DFT results

Formula, Symmetry, Theory, Result
RhPt5, C2/m, HSE06 hybrid DFT, unit cell volume (Z = 2) 178.5 Å³; volume per atom 14.87 Å³
AlGa3N4, "Pm, monoclinic", DFT (PBEsol), unit cell volume 92.12 Å³; number of atoms in the cell 8
Cu2Ge, Fm-3m, DFT (PBEsol), unit cell volume (12 atoms) 175.1 Å³
Al2O15Re2V2, "R-3m, rhombohedral", r2SCAN meta-GGA, "unit cell volume (hexagonal axes, Z = 3) 1012 Å³"
GeIr2Te, "Pmc2_1, orthorhombic", r2SCAN+rVV10, unit cell volume 140.9 Å³; number of atoms in the cell 8; volume per atom 17.61 Å³
Ni3Pd, "Pmmn, orthorhombic", MEAM (force field), unit cell volume 96.61 Å³; number of atoms in the cell 8; volume per atom 12.08 Å³
GaNi2Y2, "Immm, orthorhombic", DFT (PBEsol), unit cell volume (Z = 2) 178.5 Å³; volume per atom 17.85 Å³
KSe, Immm, BLYP, unit cell volume 313.8 Å³; number of atoms in the cell 8
Bi4CaK2Rb2Sr3, "Fmm2, orthorhombic", optB88-vdW, unit cell volume 2222 Å³; number of formula units Z 4; volume per atom 46.30 Å³
Sr2Cu2O5, Ima2, r2SCAN meta-GGA, unit cell volume (36 atoms) 468.0 Å³
UFe2Si2, I4/mmm, PET-OMat-S (machine-learned potential), unit cell volume 144.4 Å³; number of formula units Z 2
Hf2O8PbSi, "I-4m2, tetragonal", DFT (PBE), unit cell volume (24 atoms) 301.1 Å³
CaNi3Se4, R-3m, r2SCAN meta-GGA, "unit cell volume (hexagonal axes, 24 atoms) 441.1 Å³"
HfO2 (hafnium oxide), "Pbca, orthorhombic", DFT (PBEsol), unit cell volume 307.6 Å³; number of atoms in the cell 24; volume per atom 12.82 Å³
Cl5Cs2OSb, "I4mm, tetragonal", HSE06 hybrid DFT, unit cell volume 570.5 Å³; number of formula units Z 2
Ge3S5, "C2/m, monoclinic", r2SCAN+rVV10, unit cell volume 2306 Å³; number of formula units Z 12